First-principles data

Fr₂SbCl₅ [I4mm, tetragonal] by r²SCAN+rVV10 -> formation energy -1.75 eV per atom
Tl₂CuMn₂Se₆ [C2/m, monoclinic] by r2SCAN meta-GGA -> net magnetic moment 0.48 μB per atom
ordered Mg₀.₁₂₅Zn₀.₈₇₅O [Cm, monoclinic] by r2SCAN meta-GGA -> rms displacement along one axis (O, 0 K) 5.4 pm, rms displacement along one axis (O, 300 K) 8.1 pm, rms displacement along one axis (Mg, 0 K) 5.0 pm, rms displacement along one axis (Mg, 300 K) 7.9 pm, rms displacement along one axis (Zn, 0 K) 4.2 pm, rms displacement along one axis (Zn, 300 K) 8.4 pm
LaNiRhSnP [P4/nmm, tetragonal] by r2SCAN meta-GGA -> interband ε2 (3 eV) 8.8, interband ε2 (5 eV) 9.7
SbPoCl [P6₃mc, hexagonal], at 300 K by r²SCAN+rVV10 -> lattice thermal conductivity within one 100 nm grain (a) 1.6 W/(m K), lattice thermal conductivity within one 100 nm grain (b) 1.6 W/(m K), lattice thermal conductivity within one 100 nm grain (c) 0.52 W/(m K)
ordered Hf₀.₈₇₅Ti₀.₁₂₅O₂ [P-1, triclinic], negative charge carriers (e⁻) by HSE06 hybrid DFT (remark: The electrons are so heavy that they may hop rather than move in bands, which the calculation assumes) -> Seebeck coefficient at 600 K (doping 1e+18 per cm³) -794 μV/K, Seebeck coefficient at 600 K (doping 1e+19 per cm³) -595 μV/K, Seebeck coefficient at 600 K (doping 1e+20 per cm³) -397 μV/K, Seebeck coefficient at 600 K (doping 1e+21 per cm³) -195 μV/K
MnV₂Se₄ [C2/m, monoclinic], at 600 K by r2SCAN meta-GGA -> lattice thermal conductivity within one 100 nm grain (a) 1.3 W/(m K), lattice thermal conductivity within one 100 nm grain (b) 2.3 W/(m K), lattice thermal conductivity within one 100 nm grain (c) 1.8 W/(m K)
LaNiGeSi₂ [I4mm, tetragonal] by r2SCAN meta-GGA -> shear modulus 64.2 GPa, Young's modulus 161 GPa, Poisson ratio 0.25, density 6.16 g/cm³, hydrostatic bulk modulus 108 GPa, universal anisotropy index 0.05
ordered Ba₀.₅Sr₀.₅Sb₂ [Pm, monoclinic] by r²SCAN+rVV10 -> electrons per atom (filled shells, Ba 5p) 6.0, band centre from the Fermi level (filled shells, Ba 5p) -14.08 eV, electrons per atom (filled shells, Sb 5s) 1.8, band centre from the Fermi level (filled shells, Sb 5s) -9.49 eV, electrons per atom (filled shells, Sb 5p) 3.8, band centre from the Fermi level (filled shells, Sb 5p) -2.83 eV
(110)-oriented ordered Mg₀.₂₅Cd₀.₇₅S surface [P-43m, cubic], outermost layer Cd₂S₂, subsurface MgCdS₂ and, on the other side, outermost layer MgCdS₂, subsurface Cd₂S₂ by r²SCAN+rVV10 -> mean surface energy 0.63 J/m², filled surface states above valence top 0.15 eV, mean tensile surface stress averaged over directions 0.1 N/m
Au2AgZn [P4/mmm] by DFT (PBEsol) -> resistivity times mean free path, ρλ (mean over directions) 8.814 10⁻¹⁶ Ω m², resistivity times mean free path, ρλ (in the basal plane) 8.154 10⁻¹⁶ Ω m², resistivity times mean free path, ρλ (along c) 10.52 10⁻¹⁶ Ω m², Poisson's ratio (Hill average) 0.418, longitudinal speed of sound in a polycrystal 3.469 km/s, transverse speed of sound in a polycrystal 1.302 km/s
RbPd₂S₃ [R-3m, rhombohedral] by r2SCAN meta-GGA -> energy above hull 0.0 meV/atom, cohesive energy 3.70 eV/atom, density 4.54 g/cm³
chalcopyrite BeSiN₂, Beᵢ defect, in the growth that favours it most by r²SCAN with HSE06 band edges (remark: further charges may be stable) -> formation energy with Fermi level at valence band top (charge +2) -3.42 eV, formation energy with Fermi level at valence band top (charge +1) 1.33 eV
MgZn₂SSe₂ [P3m1, trigonal] by RPA@r²SCAN -> formation energy -0.97 eV per atom
Sc₃ZnC [Pm-3m, cubic] by r2SCAN meta-GGA -> density 3.89 g/cm³, energy above competing phases 9 meV/atom, cohesive energy 4.75 eV/atom, states at Fermi level 0.59 per eV per atom
Sc₂Pt₃In [P-3m1, trigonal] by r2SCAN meta-GGA -> unscreened plasma energy of free electrons 4.74 eV, least unscreened plasma energy over polarisations 4.68 eV, lowest plasmon 12.18 eV, plasmonic quality −ε1/ε2 at 633 nm 1.2, sunlight absorbed by an opaque piece 33 %, daylight through a 10 nm film 54 %